Computed values

Within HSE06+SOC, hole-type charge carriers in rosenhahnite (Ca3Si3O8(OH)2) (remark: The holes are so heavy that they may hop rather than move in bands, which the calculation assumes) is found to have a S (600 K, doping 1e+18 cm⁻³) of 727 uV/K, a S (600 K, doping 1e+19 cm⁻³) of 528 uV/K, a S (600 K, doping 1e+20 cm⁻³) of 330 uV/K and a S (600 K, doping 1e+21 cm⁻³) of 129 uV/K.

Within r²SCAN+SOC, electrons in Hf3GeO8 (space group P-43m) is found to have a S (600 K, doping 1e+18 cm⁻³) of -710 uV/K, a S (600 K, doping 1e+19 cm⁻³) of -512 uV/K, a S (600 K, doping 1e+20 cm⁻³) of -316 uV/K and a S (600 K, doping 1e+21 cm⁻³) of -138 uV/K.

Within r²SCAN+SOC, holes in C3H11AlOSi (space group C2/c) (remark: The holes are so heavy that they may hop rather than move in bands, which the calculation assumes) is found to have a S (600 K, doping 1e+18 cm⁻³) of 762 uV/K, a S (600 K, doping 1e+19 cm⁻³) of 563 uV/K, a S (600 K, doping 1e+20 cm⁻³) of 364 uV/K and a S (600 K, doping 1e+21 cm⁻³) of 162 uV/K.

Electron transport in 10H-zinc(II) sulfide (space group P63mc, No. 186) was studied in r²SCAN+SOC, where its S (600 K, doping 1e+18 cm⁻³) equals -385 uV/K, its S (600 K, doping 1e+19 cm⁻³) equals -194 uV/K and its S (600 K, doping 1e+20 cm⁻³) equals -64 uV/K.

Within HSE06+SOC, hole-type charge carriers in triclinic calcium arsenate fluoride apatite (remark: The holes are so heavy that they may hop rather than move in bands, which the calculation assumes) is found to have a S (600 K, doping 1e+18 cm⁻³) of 837 uV/K, a S (600 K, doping 1e+19 cm⁻³) of 639 uV/K, a S (600 K, doping 1e+20 cm⁻³) of 441 uV/K and a S (600 K, doping 1e+21 cm⁻³) of 244 uV/K.

Electron transport in copper zinc tin sulfide (space group P-42c, No. 112) was studied in HSE06+SOC, where its S (600 K, doping 1e+18 cm⁻³) equals -371 uV/K, its S (600 K, doping 1e+19 cm⁻³) equals -186 uV/K and its S (600 K, doping 1e+20 cm⁻³) equals -76 uV/K.

Within r²SCAN+SOC, electron transport in calcium azide (space group Fddd, No. 70) is found to have a S (600 K, doping 1e+18 cm⁻³) of -594 uV/K, a S (600 K, doping 1e+19 cm⁻³) of -397 uV/K, a S (600 K, doping 1e+20 cm⁻³) of -211 uV/K and a S (600 K, doping 1e+21 cm⁻³) of -92 uV/K.

Within HSE06+SOC, electron transport in silver bismuth telluride (space group R-3m, No. 166) is found to have a S (600 K, doping 1e+18 cm⁻³) of 15 uV/K, a S (600 K, doping 1e+19 cm⁻³) of -63 uV/K, a S (600 K, doping 1e+20 cm⁻³) of -188 uV/K and a S (600 K, doping 1e+21 cm⁻³) of -77 uV/K.

Within r²SCAN+SOC, electron transport in Cu2ZrS3 (space group C2/m, No. 12) (remark: The undoped crystal's own electrons and holes change the coefficient by 10 μV/K or more up to 10¹⁸ per cm³ at 600 K and up to 10¹⁹ at 900 K, and the second set's often at heavier doping and lower temperature too. Those values hang on the gap, and on giving electrons and holes the same relaxation time. r2SCAN usually makes a gap too narrow) is found to have a S (600 K, doping 1e+18 cm⁻³) of -558 uV/K, a S (600 K, doping 1e+19 cm⁻³) of -398 uV/K, a S (600 K, doping 1e+20 cm⁻³) of -210 uV/K and a S (600 K, doping 1e+21 cm⁻³) of -52 uV/K.

Within HSE06+SOC, electron transport in vacancy-ordered double perovskite caesium hexachloroplatinate is found to have a S (600 K, doping 1e+18 cm⁻³) of -651 uV/K, a S (600 K, doping 1e+19 cm⁻³) of -453 uV/K, a S (600 K, doping 1e+20 cm⁻³) of -259 uV/K and a S (600 K, doping 1e+21 cm⁻³) of -91 uV/K.

Electrons in Ca5As4 (space group Cmce) was studied in HSE06+SOC, where its S (600 K, doping 1e+18 cm⁻³) equals -738 uV/K, its S (600 K, doping 1e+19 cm⁻³) equals -552 uV/K, its S (600 K, doping 1e+20 cm⁻³) equals -354 uV/K and its S (600 K, doping 1e+21 cm⁻³) equals -151 uV/K.

Electron transport in stannite-type Cu2CdSiTe4 was studied in r²SCAN+SOC (remark: The undoped crystal's own electrons and holes change the coefficient by 10 μV/K or more up to 10¹⁹ per cm³ at 900 K, and the second set's often at heavier doping and lower temperature too. Those values hang on the gap, and on giving electrons and holes the same relaxation time. r2SCAN usually makes a gap too narrow. HSE06 gives these bands a gap of 1.10 eV), where its S (600 K, doping 1e+18 cm⁻³) equals -475 uV/K, its S (600 K, doping 1e+19 cm⁻³) equals -287 uV/K, its S (600 K, doping 1e+20 cm⁻³) equals -121 uV/K and its S (600 K, doping 1e+21 cm⁻³) equals -41 uV/K.

Hole-type charge carriers in rock-salt potassium bromide (space group Fm-3m, No. 225) was studied in HSE06+SOC, where its S (600 K, doping 1e+18 cm⁻³) equals 744 uV/K, its S (600 K, doping 1e+19 cm⁻³) equals 546 uV/K, its S (600 K, doping 1e+20 cm⁻³) equals 349 uV/K and its S (600 K, doping 1e+21 cm⁻³) equals 168 uV/K.

Within r²SCAN+SOC, hole-type charge carriers in SbB3O6 (space group C2, No. 5) is found to have a S (600 K, doping 1e+18 cm⁻³) of 743 uV/K, a S (600 K, doping 1e+19 cm⁻³) of 545 uV/K, a S (600 K, doping 1e+20 cm⁻³) of 348 uV/K and a S (600 K, doping 1e+21 cm⁻³) of 162 uV/K.

Hole-type charge carriers in potassium uranate (space group I4/mmm, No. 139) was studied in HSE06+SOC, where its S (600 K, doping 1e+18 cm⁻³) equals 748 uV/K, its S (600 K, doping 1e+19 cm⁻³) equals 550 uV/K, its S (600 K, doping 1e+20 cm⁻³) equals 352 uV/K and its S (600 K, doping 1e+21 cm⁻³) equals 156 uV/K.

Within r²SCAN+SOC, electron transport in Mg2SnSiP4 (space group I-4, No. 82) is found to have a S (600 K, doping 1e+18 cm⁻³) of -597 uV/K, a S (600 K, doping 1e+19 cm⁻³) of -400 uV/K, a S (600 K, doping 1e+20 cm⁻³) of -212 uV/K and a S (600 K, doping 1e+21 cm⁻³) of -89 uV/K.

Hole-type charge carriers in strontium hydroxide chloride (space group P63mc, No. 186) was studied in r²SCAN+SOC (remark: The holes are so heavy that they may hop rather than move in bands, which the calculation assumes), where its S (600 K, doping 1e+18 cm⁻³) equals 927 uV/K, its S (600 K, doping 1e+19 cm⁻³) equals 729 uV/K, its S (600 K, doping 1e+20 cm⁻³) equals 530 uV/K and its S (600 K, doping 1e+21 cm⁻³) equals 332 uV/K.

Hole-type charge carriers in Sr5SnSe6 (space group C2/m, No. 12) was studied in r²SCAN+SOC, where its S (600 K, doping 1e+18 cm⁻³) equals 739 uV/K, its S (600 K, doping 1e+19 cm⁻³) equals 540 uV/K, its S (600 K, doping 1e+20 cm⁻³) equals 342 uV/K and its S (600 K, doping 1e+21 cm⁻³) equals 138 uV/K.

Within HSE06+SOC, electron transport in thorium germanate (space group I41/amd, No. 141) is found to have a S (600 K, doping 1e+18 cm⁻³) of -495 uV/K, a S (600 K, doping 1e+19 cm⁻³) of -299 uV/K and a S (600 K, doping 1e+20 cm⁻³) of -126 uV/K.

Electron transport in Dy2O2(CN2) (space group P-3m1, No. 164) was studied in HSE06, where its S (600 K, doping 1e+18 cm⁻³) equals -552 uV/K, its S (600 K, doping 1e+19 cm⁻³) equals -355 uV/K, its S (600 K, doping 1e+20 cm⁻³) equals -173 uV/K and its S (600 K, doping 1e+21 cm⁻³) equals -71 uV/K.

Within HSE06+SOC, electrons in BaGa2As2O7 (space group R32) is found to have a S (600 K, doping 1e+18 cm⁻³) of -726 uV/K, a S (600 K, doping 1e+19 cm⁻³) of -528 uV/K, a S (600 K, doping 1e+20 cm⁻³) of -330 uV/K and a S (600 K, doping 1e+21 cm⁻³) of -132 uV/K.

Within r²SCAN+SOC, electron transport in Ba2HfSnO6 (space group Fm-3m, No. 225) is found to have a S (600 K, doping 1e+18 cm⁻³) of -551 uV/K, a S (600 K, doping 1e+19 cm⁻³) of -359 uV/K, a S (600 K, doping 1e+20 cm⁻³) of -196 uV/K and a S (600 K, doping 1e+21 cm⁻³) of -71 uV/K.

Electrons in Ag2MgTiSe4 (space group I-4) was studied in HSE06+SOC, where its S (600 K, doping 1e+18 cm⁻³) equals -699 uV/K, its S (600 K, doping 1e+19 cm⁻³) equals -500 uV/K, its S (600 K, doping 1e+20 cm⁻³) equals -304 uV/K and its S (600 K, doping 1e+21 cm⁻³) equals -121 uV/K.

Electron transport in inverse spinel magnesium gallate (space group Imma, No. 74) was studied in r²SCAN+SOC, where its S (600 K, doping 1e+18 cm⁻³) equals -423 uV/K, its S (600 K, doping 1e+19 cm⁻³) equals -231 uV/K and its S (600 K, doping 1e+20 cm⁻³) equals -80 uV/K.